Simulation summary

Crystal, Symmetry, Theory, Remark, Total magnetic moment [μB/formula unit]
ScSi3N5, I4/m, DFT-r2SCAN, -, 0.00
NaAmPO4, P3m1, DFT-r2SCAN, -, 7.0
NbFe6Al5, P2/m, DFT-r2SCAN, -, 0.00
Pd11Ge2Te2, Fd-3m, r2SCAN+rVV10, -, 0.00
Ta2W2Co, I4/mmm, r2SCAN+SOC, not the ground state, 1.8
CuCo2Se3, P2/m, r2SCAN+rVV10, -, 0.00
Mo4NiP, P4/mcc, DFT-PBE, -, 0.00
Hf2InC MAX phase, P63/mmc, DFT-r2SCAN, -, 0.00
LiSrN, P42/mmc, optB86b-vdW, -, 0.00
NaAuSn2Cl6, Pa-3, DFT-r2SCAN, -, 0.00
Be2Ga2O5, P21, DFT-r2SCAN, -, 0.00
CaCuV2O7, P21/c, r2SCAN+U, -, 0.00